Simulation summary

TaHfInO<sub>6</sub> [P-31c], at T = 600 K by DFT (r2SCAN) → κ<sub>L</sub> along a in a single 100 nm grain 3.1 W m-1 K-1, b-axis lattice thermal conductivity of a single 100 nm grain 3.1 W m-1 K-1, lattice thermal conductivity along the c axis within a single 100 nm grain 2.4 W m-1 K-1
Pd<sub>3</sub>Sr<sub>2</sub>O<sub>8</sub> [C2/m], at T = 300 K by DFT (r2SCAN) → κ<sub>L</sub> along a in a single 100 nm grain 5.1 W m-1 K-1, b-axis lattice thermal conductivity of a single 100 nm grain 7.8 W m-1 K-1, lattice thermal conductivity along the c axis within a single 100 nm grain 7.9 W m-1 K-1
LiBiPd2O4 [P4/nmm], at 300 K by DFT (r2SCAN) → κ<sub>L</sub> along a in a single 100 nm grain 8.0 W m-1 K-1, b-axis lattice thermal conductivity of a single 100 nm grain 8.0 W m-1 K-1, lattice thermal conductivity along the c axis within a single 100 nm grain 3.0 W m-1 K-1
C22H12MnO8 [P-1], at 300 K by r2SCAN+rVV10 → κ<sub>L</sub> along a in a single 100 nm grain 1.5 W m-1 K-1, b-axis lattice thermal conductivity of a single 100 nm grain 2.1 W m-1 K-1, lattice thermal conductivity along the c axis within a single 100 nm grain 1.9 W m-1 K-1
BaGeSiS<sub>4</sub> [P2<sub>1</sub>/m], at T = 600 K by r2SCAN+rVV10 → κ<sub>L</sub> along a in a single 100 nm grain 0.73 W m-1 K-1, b-axis lattice thermal conductivity of a single 100 nm grain 1.3 W m-1 K-1, lattice thermal conductivity along the c axis within a single 100 nm grain 0.57 W m-1 K-1
YH<sub>2</sub>Br [P-3m1], at T = 300 K by r2SCAN+rVV10 → κ<sub>L</sub> along a in a single 100 nm grain 8.9 W m-1 K-1, b-axis lattice thermal conductivity of a single 100 nm grain 8.9 W m-1 K-1, lattice thermal conductivity along the c axis within a single 100 nm grain 0.71 W m-1 K-1
Al2WO6 [P-31m], at 300 K by DFT (r2SCAN) → κ<sub>L</sub> along a in a single 100 nm grain 13 W m-1 K-1, b-axis lattice thermal conductivity of a single 100 nm grain 13 W m-1 K-1, lattice thermal conductivity along the c axis within a single 100 nm grain 14 W m-1 K-1
In<sub>2</sub>GeS [I-42d], at T = 600 K by r2SCAN+rVV10 → κ<sub>L</sub> along a in a single 100 nm grain 2.2 W m-1 K-1, b-axis lattice thermal conductivity of a single 100 nm grain 2.2 W m-1 K-1, lattice thermal conductivity along the c axis within a single 100 nm grain 2.1 W m-1 K-1
1T-platinum disulfide, at T = 300 K by r2SCAN+rVV10 → κ<sub>L</sub> along a in a single 100 nm grain 43 W m-1 K-1, b-axis lattice thermal conductivity of a single 100 nm grain 43 W m-1 K-1, lattice thermal conductivity along the c axis within a single 100 nm grain 1.9 W m-1 K-1
InSe<sub>3</sub> [P1], at T = 600 K by r2SCAN+rVV10 → κ<sub>L</sub> along a in a single 100 nm grain 0.92 W m-1 K-1, b-axis lattice thermal conductivity of a single 100 nm grain 0.34 W m-1 K-1, lattice thermal conductivity along the c axis within a single 100 nm grain 0.48 W m-1 K-1
monoclinic SiP2O7 [P21/c], at 600 K by DFT (r2SCAN) → κ<sub>L</sub> along a in a single 100 nm grain 4.5 W m-1 K-1, b-axis lattice thermal conductivity of a single 100 nm grain 3.4 W m-1 K-1, lattice thermal conductivity along the c axis within a single 100 nm grain 3.7 W m-1 K-1
ordered GaSe<sub>0.5</sub>S<sub>0.5</sub> [P-3m1], at T = 600 K by r2SCAN+rVV10 → κ<sub>L</sub> along a in a single 100 nm grain 7.8 W m-1 K-1, b-axis lattice thermal conductivity of a single 100 nm grain 7.8 W m-1 K-1, lattice thermal conductivity along the c axis within a single 100 nm grain 0.48 W m-1 K-1
TmSeO<sub>3</sub>Cl [Pnma], at T = 600 K by DFT (r2SCAN) → κ<sub>L</sub> along a in a single 100 nm grain 0.61 W m-1 K-1, b-axis lattice thermal conductivity of a single 100 nm grain 1.7 W m-1 K-1, lattice thermal conductivity along the c axis within a single 100 nm grain 1.1 W m-1 K-1
Ba3MnRu2O9 [P-3m1], at 300 K by r2SCAN+U → κ<sub>L</sub> along a in a single 100 nm grain 3.5 W m-1 K-1, b-axis lattice thermal conductivity of a single 100 nm grain 3.5 W m-1 K-1, lattice thermal conductivity along the c axis within a single 100 nm grain 3.2 W m-1 K-1
Sb2S3 [P21/c], at 300 K by r2SCAN+rVV10 → κ<sub>L</sub> along a in a single 100 nm grain 1.5 W m-1 K-1, b-axis lattice thermal conductivity of a single 100 nm grain 0.56 W m-1 K-1, lattice thermal conductivity along the c axis within a single 100 nm grain 2.1 W m-1 K-1
CdCa<sub>2</sub>As<sub>2</sub> [Cmc2<sub>1</sub>], at T = 300 K by r2SCAN+rVV10 → κ<sub>L</sub> along a in a single 100 nm grain 1.9 W m-1 K-1, b-axis lattice thermal conductivity of a single 100 nm grain 0.99 W m-1 K-1, lattice thermal conductivity along the c axis within a single 100 nm grain 1.2 W m-1 K-1
scheelite-type dysprosium vanadate, at T = 600 K by DFT (r2SCAN) → κ<sub>L</sub> along a in a single 100 nm grain 3.0 W m-1 K-1, b-axis lattice thermal conductivity of a single 100 nm grain 3.0 W m-1 K-1, lattice thermal conductivity along the c axis within a single 100 nm grain 2.6 W m-1 K-1
Sc<sub>2</sub>Ba<sub>3</sub>O<sub>5</sub>Se [P4/mmm], at T = 600 K by DFT (r2SCAN) → κ<sub>L</sub> along a in a single 100 nm grain 2.2 W m-1 K-1, b-axis lattice thermal conductivity of a single 100 nm grain 2.2 W m-1 K-1, lattice thermal conductivity along the c axis within a single 100 nm grain 0.78 W m-1 K-1
VMn<sub>2</sub>F<sub>6</sub> [P4<sub>2</sub>/mnm], at T = 300 K by r2SCAN+U → κ<sub>L</sub> along a in a single 100 nm grain 4.8 W m-1 K-1, b-axis lattice thermal conductivity of a single 100 nm grain 4.8 W m-1 K-1, lattice thermal conductivity along the c axis within a single 100 nm grain 6.7 W m-1 K-1
V<sub>2</sub>NbO<sub>6</sub> [P1], at T = 300 K by r2SCAN+U → κ<sub>L</sub> along a in a single 100 nm grain 6.6 W m-1 K-1, b-axis lattice thermal conductivity of a single 100 nm grain 5.0 W m-1 K-1, lattice thermal conductivity along the c axis within a single 100 nm grain 6.0 W m-1 K-1
In<sub>3</sub>Ir [Pnma], at T = 300 K by DFT (r2SCAN) (remark: metallic, and in good metals electrons carry most of the heat; the lattice part leaves out scattering by electrons, so may be too high) → κ<sub>L</sub> along a in a single 100 nm grain 1.4 W m-1 K-1, b-axis lattice thermal conductivity of a single 100 nm grain 1.7 W m-1 K-1, lattice thermal conductivity along the c axis within a single 100 nm grain 1.4 W m-1 K-1
VSe<sub>5</sub> [Cmcm], at T = 600 K by r2SCAN+rVV10 (remark: metallic, and in good metals electrons carry most of the heat; the lattice part leaves out scattering by electrons, so may be too high) → κ<sub>L</sub> along a in a single 100 nm grain 3.6 W m-1 K-1, b-axis lattice thermal conductivity of a single 100 nm grain 0.36 W m-1 K-1, lattice thermal conductivity along the c axis within a single 100 nm grain 1.7 W m-1 K-1
In<sub>2</sub>CuAsTe<sub>2</sub> [I-4m2], at T = 600 K by r2SCAN+rVV10 → κ<sub>L</sub> along a in a single 100 nm grain 2.6 W m-1 K-1, b-axis lattice thermal conductivity of a single 100 nm grain 2.6 W m-1 K-1, lattice thermal conductivity along the c axis within a single 100 nm grain 1.6 W m-1 K-1
Ca4Te2SeS [P2/m], at 300 K by r2SCAN+rVV10 → κ<sub>L</sub> along a in a single 100 nm grain 3.1 W m-1 K-1, b-axis lattice thermal conductivity of a single 100 nm grain 3.4 W m-1 K-1, lattice thermal conductivity along the c axis within a single 100 nm grain 3.0 W m-1 K-1
W<sub>2</sub>Bi<sub>2</sub>O<sub>9</sub> [Pbcn], at T = 300 K by DFT (r2SCAN) → κ<sub>L</sub> along a in a single 100 nm grain 1.1 W m-1 K-1, b-axis lattice thermal conductivity of a single 100 nm grain 2.0 W m-1 K-1, lattice thermal conductivity along the c axis within a single 100 nm grain 2.5 W m-1 K-1
MgCoO2 [P21/m], at 600 K by r2SCAN+U → κ<sub>L</sub> along a in a single 100 nm grain 4.5 W m-1 K-1, b-axis lattice thermal conductivity of a single 100 nm grain 6.2 W m-1 K-1, lattice thermal conductivity along the c axis within a single 100 nm grain 5.0 W m-1 K-1
Cu<sub>2</sub>LuO<sub>4</sub> [C2/c], at T = 300 K by DFT (r2SCAN) → κ<sub>L</sub> along a in a single 100 nm grain 7.0 W m-1 K-1, b-axis lattice thermal conductivity of a single 100 nm grain 7.7 W m-1 K-1, lattice thermal conductivity along the c axis within a single 100 nm grain 7.0 W m-1 K-1
InBi<sub>2</sub>YO<sub>6</sub> [P2<sub>1</sub>/c], at T = 300 K by DFT (r2SCAN) → κ<sub>L</sub> along a in a single 100 nm grain 2.6 W m-1 K-1, b-axis lattice thermal conductivity of a single 100 nm grain 2.5 W m-1 K-1, lattice thermal conductivity along the c axis within a single 100 nm grain 2.7 W m-1 K-1
BaSe2 [C2/c], at 300 K by r2SCAN+rVV10 → κ<sub>L</sub> along a in a single 100 nm grain 1.2 W m-1 K-1, b-axis lattice thermal conductivity of a single 100 nm grain 1.3 W m-1 K-1, lattice thermal conductivity along the c axis within a single 100 nm grain 1.5 W m-1 K-1
Ga<sub>2</sub>BaO<sub>3</sub>S [Imm2], at T = 300 K by DFT (r2SCAN) → κ<sub>L</sub> along a in a single 100 nm grain 1.7 W m-1 K-1, b-axis lattice thermal conductivity of a single 100 nm grain 1.1 W m-1 K-1, lattice thermal conductivity along the c axis within a single 100 nm grain 1.3 W m-1 K-1
VGaO<sub>3</sub> [Cmcm], at T = 600 K by r2SCAN+U → κ<sub>L</sub> along a in a single 100 nm grain 10 W m-1 K-1, b-axis lattice thermal conductivity of a single 100 nm grain 4.4 W m-1 K-1, lattice thermal conductivity along the c axis within a single 100 nm grain 6.7 W m-1 K-1
AlLiNa<sub>2</sub>F<sub>6</sub> [P2<sub>1</sub>/c], at T = 300 K by DFT (r2SCAN) → κ<sub>L</sub> along a in a single 100 nm grain 1.9 W m-1 K-1, b-axis lattice thermal conductivity of a single 100 nm grain 1.9 W m-1 K-1, lattice thermal conductivity along the c axis within a single 100 nm grain 2.0 W m-1 K-1